When Cu3GeSe2S2 in Fmm2 is calculated with r2SCAN, the bulk modulus K is 79 GPa. When Mn2Ga2Se5 in P-3m1 is calculated with r2SCAN+rVV10, the bulk modulus K is 42 GPa. When MnCu₇ in Fm3̄m is calculated with r2SCAN, the bulk modulus K is 149 GPa. We ran r2SCAN on CaFeIrGe₂ in I4̄m2 and found that its bulk modulus K is 108 GPa.